First-principles data

PET-OMAD-S+D3(BJ) (machine-learned potential) predicts that Hf2ZrSnS8 [Pm, #6] has a cell volume V (12 atoms) of 247.4 Å³.